Calculated properties

Formula & Space group & Functional & Remark & Magnetic moment per formula unit [μB] \\
\hline
calcium zinc beryllium selenide CaZn$_{16}$Be$_{15}$Se$_{32}$ & I$\bar{4}$ & B3LYP & - & 0.00 \\
intermetallic Ta$_2$PtSn$_3$ & P$\bar{3}$m1 & r2SCAN & - & 0.00 \\
Nb14CoB30 & P6/mmm & r2SCAN & - & 0.00 \\
lithium lanthanum ruthenium oxide LiLa$_2$RuO$_6$ & C2/m & TASK & another spin order may be lower & 3.00 \\